r²SCAN predicts that orthorhombic VAlB4 (Immm, No. 71) has an imaginary part of the dielectric constant due to interband transitions at 0.5 eV of 42, an imaginary part of the dielectric constant due to interband transitions at 0.75 eV of 29, an imaginary part of the dielectric constant due to interband transitions at 1 eV of 25, an imaginary part of the dielectric constant due to interband transitions at 1.25 eV of 23, an imaginary part of the dielectric constant due to interband transitions at 1.5 eV of 19 and an imaginary part of the dielectric constant due to interband transitions at 2 eV of 14.
r²SCAN gives triclinic Li6Pd2O7 (P-1, No. 2) an energy above the convex hull of 46 meV/atom, an atomization energy per atom of 4.01 eV/atom and a crystallographic density Dx of 4.31 g/cm3.
r2SCAN with HSE06 band edges gives Al at the Zr position (Al_Zr) in rhombohedral CaZr(SO4)3 (R3c, No. 161) an unpaired-electron count n_unp at a net charge of +1 of 2, an unpaired-electron count n_unp at a net charge of 0 of 1 and an unpaired-electron count n_unp at a net charge of -1 of 0.00.
r²SCAN predicts that orthorhombic YOsH5 (Cmcm, No. 63) has a bulk modulus B of 93 GPa.